1. BaSn2Bi (P4/mmm), (111) facet: r²SCAN+rVV10 vacuum work function 3.5 eV
2. YPd (Cmcm), (150) facet: DFT (r2SCAN) vacuum work function 3.1 eV